| Crystal | Space group | Theory | Conventional cell volume [Å³] | Number of atoms in the cell |
|---|---|---|---|---|
| Nb (niobium) | - | MACE-MPA-0 (machine-learned potential) | 36.50 | 2 |
| Ba₂LaNbS₆ | C2/m, #12 | SevenNet-l3i5 (machine-learned potential) | 552.3 | 20 |